Calculated properties

crystal & space group & functional & remark & result \\
\hline
cubic TaTc & Pm-3m & r²SCAN & - & unit-cell volume (Z = 1) 31.88 Å³ \\
tetragonal AgMn2GaSe4 & I-42m & PET-OMat-S (machine-learned potential) & not the ground state & unit-cell volume 409.7 Å³; number of formula units Z 2; volume per atom 25.61 Å³ \\